First-principles data

compound  space group  functional  computed VBM–CBM gap [eV]
trigonal RbScSe2 (rubidium scandium selenide)  #164  QSGW  3.33